## Ba2CuAu (Pmc21)
PBEsol + spin-orbit coupling results
resistivity at 300 K (a): 60 μΩ cm
resistivity at 300 K (b): 72 μΩ cm
resistivity at 300 K (c): 93 μΩ cm

## C2H14F4N2O2V (P-1)
r2SCAN+U+rVV10 results
energy above hull: 61 meV/atom
density: 1.93 g/cm³

## HfZrO4 (P-4m2), N dopant on an O site, at (0, 0.5, 0.7), Wyckoff 2g, synthesis conditions most conducive to this defect
r2SCAN with HSE06 band edges results
remark: further charges may be stable
formation energy with Fermi level at valence band top (charge +3): -4.21 eV
formation energy with Fermi level at valence band top (charge +2): -2.31 eV
formation energy with Fermi level at valence band top (charge 0): 2.49 eV
formation energy with Fermi level at valence band top (charge -1): 4.10 eV

## Pt2Si (I4/mmm)
DFT-r2SCAN results
rms displacement along one axis at 298 K (Pt): 0.066 Å
rms displacement along one axis at 298 K (Si): 0.072 Å

## Pt3Si (C2/m)
DFT-r2SCAN results
density: 17.10 g/cm³
energy above competing phases: 72 meV/atom
cohesive energy: 5.96 eV/atom
states at Fermi level: 0.16 per eV per atom
experimental value: density 17.56 g/cm³ (α, low-temperature, GePt3 type)

## cubic Sc2O3 (Ia-3), Zn dopant on a Sc site, at (0, 0, 0) on Wyckoff site 8a, growth optimized to form this defect
r2SCAN with HSE06 band edges results
formation energy with Fermi level in mid gap: 0.33 eV

## Ca2Au6Si (Fm-3m)
DFT-r2SCAN results
colour CIELAB (L*): 85
colour CIELAB (a*): 1
colour CIELAB (b*): -5
colour CIELAB (C*): 5

## C8H7KO2S (P21/c), missing H atom, 4e site (0.34, 0.21, 0.29)
DFT-HSE06 results
transition level above valence band (+1/0): 2.24 eV
transition level below conduction band (+1/0): 2.07 eV
transition level above valence band (0/-1): 3.87 eV
transition level below conduction band (0/-1): 0.44 eV

## MnSn2O6 (P42/mnm), for T = 300 K
r2SCAN+U results
lattice thermal conductivity within one 100 nm grain (a): 15 W/(m K)
lattice thermal conductivity within one 100 nm grain (b): 15 W/(m K)
lattice thermal conductivity within one 100 nm grain (c): 14 W/(m K)

## MgCd4S5 (I-4m2)
PET-OMat-S+D3(BJ) (machine-learned potential) results
remark: without LO-TO splitting
top optical phonon: 360 cm⁻¹

## CaLaBeAl3Si4 (P3m1)
r2SCAN, with independent particles results
film's extinction coefficient k at 365 nm: 2.67
film's refractive index n at 365 nm: 3.58

## Tl3Y2ScS6 (C2/m)
r2SCAN+rVV10 results
field gradient Vzz (Y): 2.04 ×10²¹ V/m²
field gradient's asymmetry (Y): 0.20
field gradient Vzz (Sc): 0.38 ×10²¹ V/m²
field gradient's asymmetry (Sc): 0.38
quadrupole coupling size (Sc): 2.04 MHz
highest NQR line (Sc): 0.432 MHz

## V13Mn3 (Amm2)
DFT-r2SCAN results
mean Bader basin volume (V): 12.5 Å³
mean Bader basin volume (Mn): 14.8 Å³

## GdMgIn (P-62m)
DFT-r2SCAN results
field gradient Vzz (Gd): -12.1 ×10²¹ V/m²
field gradient's asymmetry (Gd): 0.94
quadrupole coupling size (Gd): 372 MHz
highest NQR line (Gd): 212 MHz
field gradient Vzz (Mg): 0.24 ×10²¹ V/m²
field gradient's asymmetry (Mg): 0.91

## Ag2NiTeO6 (P-1)
r2SCAN+U results
shear modulus: 43.9 GPa
Young's modulus: 116 GPa
Poisson ratio: 0.32
density: 6.92 g/cm³
hydrostatic bulk modulus: 85.9 GPa
universal anisotropy index: 1.8

## LaSnSi (Cmcm)
DFT-r2SCAN results
wavelength (dip in reflectance): 400 nm
reflectance (dip in reflectance): 46 %

## Ti4CP2N (P-3m1)
DFT-r2SCAN results
states at the Fermi level: 0.43 per eV per atom

## FeRh4Ir (Pmmm)
r2SCAN + spin-orbit coupling results
orbital moments (spins along c, Fe): 0.070 μB

## Sn2OS3 (P21/m)
r2SCAN+rVV10 results
calculated band gap: 2.1 eV

## ZnGaSbTe (Pmm2)
r2SCAN+rVV10 results
volume: 28 Å³ per atom

## HfAu (P4/nmm)
DFT-r2SCAN results
highest phonon energy: 20 meV

## Bi2Sn3S8 (C2/m)
r2SCAN shifted to the HSE06 gap + spin-orbit coupling results
refractive index at long wavelengths: 3.40
electronic permittivity: 11.6
refractive index at 589 nm: 3.09
birefringence at long wavelengths: 0.817
birefringence at 589 nm: 0.821
onset of direct absorption at 1 per μm: 0.95 eV

## InGa2AlSb4 (P-42m)
r2SCAN+rVV10 results
volume: 30 Å³ per atom

## Tl2PbTa2O7 (I4/mmm)
DFT-r2SCAN results
nearest neighbours (Ta–O): 1.86 Å
nearest neighbours (Pb–O): 2.79 Å
nearest neighbours (Tl–O): 2.86 Å

## Zr3TaAu8 (Immm), using the TaNb3Au8 cell parameters
HISS results
density of states within about 0.4 eV of the Fermi level: 0.320 states/eV per atom

## Cs3MoReO8 (R3m)
DFT-r2SCAN results
energy above hull: 0.0 meV/atom
cohesive energy: 5.11 eV/atom
density: 4.79 g/cm³
formation energy with spin-orbit coupling: -2.184 eV/atom

## CsCl-type CoSi (Pm-3m)
DFT (LDA) results
net moment: 0.1 μB per atom

## DyCuS2 (Pnma), for T = 300 K
DFT-r2SCAN results
frequency below which heat is carried (50%): 37 cm-1
frequency below which heat is carried (90%): 81 cm-1

## Mn6FeCoNi4 (I4/mmm)
DFT-r2SCAN results
energy of formation: -0.2 eV per atom

## Ti4CN3 (R-3m), (01-18) surface, ending in Ti4CN3 over Ti4CN3
DFT-r2SCAN results
outer atoms move out from slab middle (N): 0.03 Å
outer atoms move out from slab middle (Ti): -0.11 Å
outer atoms move out from slab middle (C): 0.07 Å

## chalcopyrite CuGaS2 (I-42d)
DFT-r2SCAN results
electron mass (in the ab plane): 0.19 m_e
electron mass (along c): 0.18 m_e
experimental value: electron mass 0.13 m_e (phase-shift-difference)

## YAgS2 (P3m1), electrons
HSE06 + spin-orbit coupling results
highest power factor over relaxation time (300 K): 22 ×10¹⁰ W/(m K² s)
highest power factor over relaxation time (600 K): 64 ×10¹⁰ W/(m K² s)
highest power factor over relaxation time (900 K): 100 ×10¹⁰ W/(m K² s)